formula & method & interfacial energy per unit area (γ$_{int}$) [J/m2] \\
\hline
BaSi$_6$/AlGaN$_2$(000$\bar{1}$) interface & DFT-r2SCAN & 0.46 \\
YRh$_2$/Ga$_2$AsP(001) interface & DFT-r2SCAN & -0.03 \\
V$_3$Pd/CdS(0001) interface & DFT-r2SCAN & -0.05 \\
Ti$_3$SiC$_2$/diamond(110) interface & DFT-r2SCAN & 0.43 \\
Ni$_3$Si/Si(111) interface & DFT-r2SCAN & 0.60 \\
TaB$_2$/AlN(0001) interface & DFT-r2SCAN & 1.53 \\
PdAs$_2$/ZnO(0001) interface & DFT-r2SCAN & 1.40 \\
NiGe on c-BN(110) & DFT-r2SCAN & 3.82 \\
Ni$_2$Si/GaN(000$\bar{1}$) interface & DFT-r2SCAN & 2.12 \\
PdSi/ZnTe(001) interface & DFT-r2SCAN & 0.64 \\
Ca2N on β-Ga2O3(001) & DFT-r2SCAN & -3.65 \\
Pt/ZnS(001) interface & DFT-r2SCAN & 0.901 \\
HfSi$_2$/InAlP$_2$(001) interface & DFT-r2SCAN & -0.369 \\
α-FeSi$_2$/Si(100) interface, with interfacial Zn & DFT-r2SCAN & 1.20 \\
VNi2Ga on Si(001) & DFT-r2SCAN & 0.13 \\
Y/AlN(10$\bar{1}$0) interface & DFT-r2SCAN & 0.91 \\
VSi$_2$/Si(100) interface, with interfacial Ca & DFT-r2SCAN & 1.40 \\
WN/InGaAs$_2$(110) interface & DFT-r2SCAN & -0.63 \\
TaNi$_2$/Si(111) interface & DFT-r2SCAN & -0.23 \\
Zr$_3$Au/ZnO(000$\bar{1}$) interface & DFT-r2SCAN & -4.19 \\
ReSi/Ge(110) interface & DFT-r2SCAN & 1.51 \\
Sr/Si(111) interface & DFT-r2SCAN & -0.75 \\
VRh$_3$/3C-SiC(100) interface & DFT-r2SCAN & 1.22 \\
TaNi$_2$Ga/4H-SiC(000$\bar{1}$) interface & DFT-r2SCAN & 1.62 \\
Zr$_5$Si$_3$/Si(100) interface, with interfacial Sb & DFT-r2SCAN & 0.95 \\
GdB$_2$/4H-SiC(0001) interface & DFT-r2SCAN & 1.49 \\
TiSi/Si(111) interface, with interfacial O & DFT-r2SCAN & 0.36 \\
Sn on 6H-SiC(0001) & DFT-r2SCAN & 1.61 \\
TaSi$_2$/H-terminated diamond(111) interface & DFT-r2SCAN & 1.39 \\
TaNi$_2$Ga/diamond(111) interface & DFT-r2SCAN & 3.05 \\
YCu$_2$/α-Ga$_2$O$_3$(0001) interface & DFT-r2SCAN & -3.97 \\
MoSi2 on Cd2SeTe(110) & DFT-r2SCAN & 1.77 \\